formula  space group  method  result
SnGeSe2  Pmn21, orthorhombic  r²SCAN+rVV10  average Sn vibrational frequency ω_av 93 cm⁻¹; average Ge vibrational frequency ω_av 126 cm⁻¹; average Se vibrational frequency ω_av 129 cm⁻¹
ScIn3S6  R3, rhombohedral  DFT (r2SCAN)  average Sc vibrational frequency ω_av 200 cm⁻¹; average In vibrational frequency ω_av 113 cm⁻¹; average S vibrational frequency ω_av 234 cm⁻¹
Sc3As2  Pnma, orthorhombic  DFT (r2SCAN)  average Sc vibrational frequency ω_av 199 cm⁻¹; average As vibrational frequency ω_av 164 cm⁻¹
lithium zinc phosphate  Pna21, orthorhombic  DFT (r2SCAN)  average Li vibrational frequency ω_av 408 cm⁻¹; average Zn vibrational frequency ω_av 185 cm⁻¹; average P vibrational frequency ω_av 644 cm⁻¹; average O vibrational frequency ω_av 519 cm⁻¹